Simulation summary

| compound | space group | system | functional | result |
|---|---|---|---|---|
| CrMnIrSi (chromium manganese iridium silicide) | - | slab cut parallel to the (110) plane, thickness ≈ 8 Å, Nb substituted for the outermost Cr | PBEsol+DMFT | max. long-lived d moment (PM state) 2.898 μB; highest instantaneous on-site magnetic moment of the d electrons 3.221 μB |
| V₂NiGa intermetallic | P4/mmm | - | r2SCAN meta-GGA | Re εr at 633 nm wavelength 1.7; imaginary part of the dielectric constant at a wavelength of 633 nm 25 |
| Sr₂PdSe (strontium palladium selenide) | R-3m | - | B1WC | theoretical direct gap Eg,dir 1.220 eV |
| copper containing dissolved chlorine at 900 kelvin | - | - | r2SCAN meta-GGA | grain-boundary segregation free energy ΔG_seg -1.04 eV; minimum segregation energy -1.34 eV; change in crystal volume due to one solute atom 8.57 Å3 |